Within vdW-DF2, NaBO2 (R-3c) is found to have a unit cell volume (hexagonal axes, 72 atoms) of 812.2 Å³ and a volume per atom of 11.28 Å³.

Within DFT (PBEsol), AgAlTeSe (I212121) is found to have a unit cell volume of 430.0 Å³ and a number of formula units Z of 4.

Within r²SCAN+rVV10, MgNiAs (F-43m) is found to have a unit cell volume of 186.6 Å³ and a number of atoms in the cell of 12.

BeAlGeN3 (Cc, monoclinic) was studied in DFT (PBE), where its unit cell volume equals 236.6 Å³ and its number of formula units Z equals 4.